Calculated properties

crystal	symmetry	theory	net moment [μB/formula unit]
vanadium(III) oxyhydroxide (VO(OH))	P2$_1$2$_1$2$_1$, no. 19	r²SCAN+rVV10	2.0
AuBa$_3$	P3$_1$12, no. 151	r²SCAN	0.00
MgGeBi$_2$	P2/m, no. 10	r²SCAN+rVV10	0.00
TaZrSi	P4/nmm, no. 129	GGA-PBE	0.00